Simulation summary

With DFT-r2SCAN, we obtain for CaEu4C3P2 in Pnma a unit-cell volume of 821.2 Å³, a number of formula units Z of 4 and a volume per atom of 20.53 Å³.
With DFT-PBEsol, we obtain for Ta2BeNb3 in R-3m a unit cell volume (hexagonal axes) of 297.3 Å³, a number of atoms in the cell of 18 and a volume per atom of 16.52 Å³.
With DFT-PBE, we obtain for Eu2VI4Br2 in C2/m a unit cell volume (Z = 2) of 772.2 Å³.
Calculations on FeNi12Ge3 in P4/mmm with DFT-r2SCAN yield a unit cell volume of 176.0 Å³ and a number of atoms in the cell of 16.
Calculations on PtCuZn in I4mm with SCAN yield a conventional cell volume (Z = 2) of 77.82 Å³.
With DFT-r2SCAN, we obtain for CuV3O8 in C2/m (remark: doubtful) a unit-cell volume of 289.6 Å³ and a number of atoms in the cell of 24.
With DFT-r2SCAN, we obtain for Ti2SnN in R-3m a unit-cell volume (hexagonal axes, Z = 3) of 176.1 Å³.
With DFT-PBEsol, we obtain for HfMo2TiO8 in P2/m a unit cell volume of 136.2 Å³ and a number of atoms in the cell of 12.
With DFT-PBEsol, we obtain for Mg2YRu2 in I4/mmm a unit-cell volume (10 atoms) of 194.2 Å³.
With vdW-DF3-opt2, we obtain for Zr3S3Se2Te in P3m1 a unit cell volume (Z = 1) of 218.9 Å³ and a volume per atom of 24.32 Å³.
With vdW-DF2, we obtain for PdMn8 in I4/mmm a volume of the unit cell of 216.6 Å³, a number of formula units Z of 2 and a volume per atom of 12.04 Å³.
With DFT-r2SCAN, we obtain for Hf3ZrAl2 in P-3m1 a unit cell volume of 119.6 Å³, a number of atoms in the cell of 6 and a volume per atom of 19.93 Å³.
Calculations on CaFeO2Cl in C2/m with DFT-PBEsol (remark: not the ground state) yield a conventional cell volume of 311.1 Å³ and a number of formula units Z of 4.
Calculations on Sn3PbTe4 in Pm-3m with PET-OMat-S (machine-learned potential) yield a volume of the conventional unit cell of 268.8 Å³ and a number of atoms in the cell of 8.
Calculations on CaInGa2 in Cmcm with DFT-PBEsol yield a cell volume V of 349.4 Å³, a number of atoms in the cell of 16 and a volume per atom of 21.84 Å³.
With r2SCAN+SOC, we obtain for Y3Ru2Au in P4/mmm a unit-cell volume (Z = 1) of 123.8 Å³.
Calculations on TaO2(NO3) in Immm with DFT-HSE06 yield a conventional cell volume of 526.1 Å³, a number of formula units Z of 4 and a volume per atom of 18.79 Å³.
With OFR2, we obtain for Ti4MnMoNi2 in P4/mmm a volume of the unit cell (Z = 1) of 109.6 Å³.
With DFT-r2SCAN, we obtain for C15 LaMg2 in Fd-3m a volume of the unit cell (Z = 8) of 680.1 Å³ and a volume per atom of 28.34 Å³.
Calculations on rutile-type tungsten dioxide with DFT-PBE yield a volume of the unit cell (6 atoms) of 67.38 Å³.
Calculations on scandium monotelluride (ScTe) in P-6m2 with PET-OMAD-S (machine-learned potential) yield a unit cell volume of 48.67 Å³ and a number of formula units Z of 1.
Calculations on Cd2Hg2SSe2Te in Amm2 with Stillinger-Weber (force field) yield a unit cell volume of 455.9 Å³ and a number of formula units Z of 2.
With rVV10, we obtain for C7H4BrNS in P21 a cell volume V (Z = 2) of 346.1 Å³ and a volume per atom of 12.36 Å³.
With r2SCAN+U, we obtain for YbCu2Mo3O12 in P21/m a volume of the unit cell (36 atoms) of 485.3 Å³.